First-principles data

Li2GeN2 (I4/mmm)
functional: DFT-r2SCAN
unit cell volume: 144.5 Å³
number of formula units Z: 2

orthorhombic Ba2MgInSi2 (Pmm2, no. 25)
functional: DFT-r2SCAN
unit cell volume: 185.1 Å³
number of atoms in the cell: 6
volume per atom: 30.84 Å³

trigonal PbGe3O8 (P-3m1, no. 164)
functional: r2SCAN+rVV10
unit cell volume: 128.8 Å³
number of formula units Z: 1

HgZn2STe2 (Cm)
functional: Stillinger-Weber (force field)
unit cell volume (12 atoms): 320.4 Å³
volume per atom: 26.70 Å³

CaMn2O8 (P-3m1)
functional: r2SCAN+D3(BJ)
unit cell volume: 156.8 Å³
number of formula units Z: 1

IrB (P-6m2)
functional: DFT-HSE06
unit cell volume: 21.20 Å³
number of formula units Z: 1
volume per atom: 10.60 Å³

orthorhombic Ba2LaF7 (Immm, no. 71)
functional: PBE0
unit cell volume: 334.4 Å³
number of atoms in the cell: 20

tetragonal ordered In0.5Al0.5S (I-42d, no. 122)
functional: DFT-r2SCAN
unit cell volume (16 atoms): 396.4 Å³